First-principles data

In2Rh4La3 (C2/m, no. 12) was studied in r²SCAN, where its volume of the conventional unit cell (18 atoms) equals 409.5 Å³ and its volume per atom equals 22.75 Å³.